Calculations on Rb3PbMg2Cl9 (space group P-3m1) with r2SCAN+rVV10 yield an ab-plane hole mass of 1.8 mₑ.